Calculated properties

* ZnBeS2 (Cm, #8): r2SCAN meta-GGA strongest infrared line 476 cm-1, strongest infrared line's intensity 422 km/mol, total infrared intensity 1805 km/mol, highest polar longitudinal frequency 607 cm-1